Computed values

Calculations on AgAsMoS (space group P6_3mc) with r²SCAN yield a unit cell volume of 151.0 Å³, a number of atoms in the cell of 8 and a volume per atom of 18.88 Å³.

Calculations on TaSn3Se5Te3 (space group Pm) with PBE+D3(BJ) yield a unit cell volume (Z = 1) of 324.2 Å³ and a volume per atom of 27.01 Å³.

With HSEsol, we obtain for MgZrRhIn (space group F-43m) a unit cell volume of 277.9 Å³ and a number of atoms in the cell of 16.

Calculations on Ti2ReB2 (space group P4/mbm) with PBE yield a unit cell volume (Z = 2) of 112.1 Å³.